First-principles data

Ba2YFe3O8 (P4/mmm) by r²SCAN -> density 6.07 g/cm^3, E_compound − E_competing phases 10 meV/atom, E_coh per atom 5.73 eV/atom